Computed values

- Al2O3 [P63/mmc]: PBEsol unit cell volume 91.04 Å³, number of formula units Z 2
- Li<sub>2</sub>RuSi [#129]: PBEsol unit cell volume (Z = 2) 102.9 Å³, volume per atom 12.86 Å³
- Ga<sub>4</sub>AlP<sub>4</sub>Sb [#44]: HSE06 unit cell volume 438.7 Å³, number of atoms in the cell 20
- SrLa2Te2F4 [I4/mmm]: PBEsol+D3 unit cell volume 367.1 Å³, number of atoms in the cell 18, volume per atom 20.39 Å³